Simulation summary

Calculations on boron subarsenide (B6As) with optB88-vdW yield a cell volume V (hexagonal axes) of 391.4 Å³ and a number of formula units Z of 6.
Calculations on tetragonal TaNbSe5 [I4mm, no. 107] with PBEsol yield a cell volume V (14 atoms) of 544.7 Å³.
Calculations on orthorhombic CaSnO3 [Pnma, no. 62] with r2SCAN yield a cell volume V of 247.4 Å³ and a number of formula units Z of 4.
With PBEsol, we obtain for Y5AuTe4 [I4/m] a cell volume V (20 atoms) of 552.3 Å³ and a volume per atom of 27.62 Å³.
Calculations on Rb2GeSbOS3I [P21] with r²SCAN+rVV10 yield a cell volume V (18 atoms) of 529.2 Å³.
With SevenNet-0 (machine-learned potential), we obtain for orthorhombic SnSi2O6 [C222, no. 21] a cell volume V of 297.9 Å³ and a number of formula units Z of 2.
With PBEsol, we obtain for Y2AsSb [R-3m] a cell volume V (hexagonal axes, 12 atoms) of 313.2 Å³.
With MACE-MPA-0 (machine-learned potential), we obtain for hexagonal LiVI3 [P63/mmc, no. 194] (remark: not the ground state) a cell volume V of 385.3 Å³ and a number of formula units Z of 2.
Calculations on LuNiSi [I41md] with MACE-MPA-0 (machine-learned potential) yield a cell volume V (Z = 4) of 207.3 Å³.
With SevenNet-0 (machine-learned potential), we obtain for monoclinic CuAgSi4P6 [Cm, no. 8] a cell volume V of 451.9 Å³ and a number of formula units Z of 2.
With HSE06, we obtain for tetragonal Rb2CrF4 [I4/mmm, no. 139] a cell volume V of 255.0 Å³ and a number of atoms in the cell of 14.
With PBE, we obtain for orthorhombic BaNbO2N [Pmc21, no. 26] a cell volume V (10 atoms) of 148.2 Å³ and a volume per atom of 14.82 Å³.
Calculations on Hf5ScRh4 [P4/mmm] with PBEsol yield a cell volume V (10 atoms) of 177.5 Å³.
Calculations on rhombohedral BaPoO3 [R3c, no. 161] with HSE06 yield a cell volume V (hexagonal axes) of 530.1 Å³, a number of atoms in the cell of 30 and a volume per atom of 17.67 Å³.
Calculations on monoclinic FeThI4Br2 [C2/m, no. 12] with r²SCAN+U yield a cell volume V (Z = 4) of 1527 Å³.
With SevenNet-0 (machine-learned potential), we obtain for La2Co3RhPt6 [C2/m] (remark: not the ground state) a cell volume V (24 atoms) of 426.0 Å³ and a volume per atom of 17.75 Å³.